crystal, symmetry, theory, result
Ru6Gd4O19, I23, HSE06, calculated minimum direct band gap 0.48 eV
Bi4Ir, I41/a, r2SCAN+rVV10, Fermi-level density of states 0.37 per eV per atom